Simulation summary

With r2SCAN+rVV10 with HSE06 band edges, we obtain for an AgCl(110) (Fm3̄m)/CuGaSe₂(110) (I4̄2d) stack a valence offset (film less substrate) of -1.20 eV and a conduction offset (film less substrate) of -0.200 eV. With r2SCAN+rVV10 with HSE06 band edges, we obtain for P21/c GeS2(001) on P-3m1 La2O3(0001) a valence offset (film less substrate) of -0.29 eV and a conduction offset (film less substrate) of -2.11 eV. With r2SCAN+rVV10 with HSE06 band edges, we obtain for a CuCrO₂(011̄2) (R3̄m)/GaAs(110) (F4̄3m) stack a valence offset (film less substrate) of -1.02 eV and a conduction offset (film less substrate) of 0.937 eV. Calculations on a CaI₂(0001) (P3̄m1)/WS₂(0001) (P6₃/mmc) stack with r2SCAN+rVV10 with HSE06 band edges yield a valence offset (film less substrate) of -1.36 eV and a conduction offset (film less substrate) of 1.41 eV.